Calculated properties

* C₁₆H₁₂N₆O₂ in P2₁/c, #14: r²SCAN+rVV10 energy above hull 301 meV/atom, cohesive energy 5.17 eV/atom, density 1.57 g/cm³
* Y₃Ir₂Ge₃ in Cmcm, #63, neutral Ir vacancy defect (Vac_{Ir}), Ir-rich: r2SCAN formation energy 1.9 eV
* Co₃Pd, thin film exposing the (0001) face, about 8 Å thick: r2SCAN density of states within about 0.2 eV of the Fermi level 0.615 states/eV per atom, spin polarisation near the Fermi level -61.89 %, largest spin moment on one atom 2.053 μB
* rock-salt YbS in Fm-3m, on the r2SCAN structure: HSE06 calculated band gap 0.6 eV [measured: band gap 1.0 eV (approximate value)]